Simulation summary

tetragonal Nb₅Ge₃ by r2SCAN => energy of formation -0.54 eV per atom
Mg2MnTeO6 [R3] by r2SCAN+U => energy above hull 20 meV/atom, density 4.93 g/cm³, formation energy with spin-orbit coupling -2.194 eV/atom
beta-SrCN₂ by PBEsol => energy of formation -0.91 eV per atom [experimental value: SrCN2 (phase not stated): formation enthalpy = -72.5 kcal/mol, or -0.786 eV/atom (298 K)]
TlAgSeCl₆ [P312, trigonal] by r2SCAN+rVV10 => calculated least direct gap 1.96 eV, calculated band gap with spin-orbit coupling 1.62 eV